formula, space group, case, theory, remark, result, observed
Ba2Ga3Al5, P-4m2, -, r²SCAN, -, mean atoms-in-molecules (AIM) basin volume for Ba 26.3 Å^3; mean atoms-in-molecules (AIM) basin volume for Ga 24.9 Å^3; mean atoms-in-molecules (AIM) basin volume for Al 20.5 Å^3, -
AlPO4 (aluminum phosphate), I4/m, -, r²SCAN+rVV10, -, formation energy from the elements -2.85 eV per atom, "AlPO4 (phase not stated): formation enthalpy -1733.8 kJ/mol (single crystal, 298 K)"
Ba3Ca2SnS6, C2, -, GAM, -, volume per atom 29.8 A^3/atom, -
La2TaNbO8, C2, "+1.6% (100) biaxial strain, out-of-plane dimension fixed", GGA-PBEsol, doubtful, electron band mass 3.00 m_e, -
Sr12Ti8O27, P-1, -, r²SCAN+U, -, mean atoms-in-molecules (AIM) basin volume for Sr 16.3 Å^3; mean atoms-in-molecules (AIM) basin volume for Ti 7.1 Å^3; mean atoms-in-molecules (AIM) basin volume for O 13.9 Å^3, -
Ti5Ru4Zn, P4/mmm, -, r²SCAN, -, minimum Ti–Ru interatomic distance 2.64 angstrom; minimum Ti–Zn interatomic distance 2.70 angstrom, -
AgCuPd2F8, C2/m, -, r²SCAN+U, -, magnetization M 0.00 μ_B/atom, -
InNbS2, P-6m2, -, r²SCAN, -, reflectance at 450 nm 51 %; reflectance at 550 nm 42 %; reflectance at 633 nm 37 %; reflectance at 650 nm 38 %, -
Se2F, P1, 300 K, r²SCAN+rVV10, -, frequency at 50% cumulative lattice thermal conductivity for 100 nm grains 32 1/cm; frequency at 90% cumulative lattice thermal conductivity for 100 nm grains 123 1/cm, -
ilmenite-type magnesium metagermanate, R-3, "H_i, at the chemical potential limit most favorable to the defect", r²SCAN with HSE06 band edges, -, midgap formation energy 0.93 eV, -
La2GeI2, R-3m, -, r²SCAN + spin-orbit coupling, "The undoped crystal's own electrons and holes change the coefficient by 10 μV/K or more up to 10¹⁹ per cm³ at 600 K and up to 10²⁰ at 900 K, and the second set's often at heavier doping and lower temperature too. Those values, of which some even have their sign reversed, hang on the gap, and on giving electrons and holes the same relaxation time. r2SCAN usually makes a gap too narrow. HSE06 gives these bands a gap of 0.60 eV", undoped electrical conductivity over relaxation time along the a axis at 300 K 0.00031 ×10¹⁸ per Ω m s; undoped electrical conductivity over relaxation time along the a axis at 600 K 0.18 ×10¹⁸ per Ω m s; undoped electrical conductivity over relaxation time along the a axis at 900 K 1.8 ×10¹⁸ per Ω m s; undoped electrical conductivity over relaxation time along the c axis at 300 K 7.7e-06 ×10¹⁸ per Ω m s; undoped electrical conductivity over relaxation time along the c axis at 600 K 0.0025 ×10¹⁸ per Ω m s; undoped electrical conductivity over relaxation time along the c axis at 900 K 0.018 ×10¹⁸ per Ω m s, -
CaZn(SO4)2, P-3, -, r²SCAN shifted to the HSE06 gap, -, n∞ 1.65; electronic contribution to the dielectric constant 2.72; n(589 nm) 1.66; long-wavelength birefringence 0.011; optical birefringence at 589 nm 0.011; Abbe number 76, -
In5Al2P4As3, R3m, "+2.4% (0001) biaxial strain, out-of-plane dimension fixed", HSE, -, calculated bandgap 1.07 eV, -
Y2Mo3O12 (yttrium molybdate), P-421m, "Va_O, Wyck. 8f, x/a = 0.04, y/b = 0.81, z/c = 0.1", r²SCAN with HSE06 band edges, further charges may be stable, (+/2+) thermodynamic transition level above the valence band edge 3.32 eV; (+/2+) thermodynamic transition level below the conduction band edge 1.70 eV; (0/+) thermodynamic transition level above the valence band edge 4.01 eV; (0/+) thermodynamic transition level below the conduction band edge 1.01 eV, -
BiF3 (bismuth trifluoride), Cmcm, -, HLE17, -, median optical excitation energy 8.798 eV, -
Sn3NO4F3, R3, -, WC, doubtful, electron band mass 2.22 m_e, -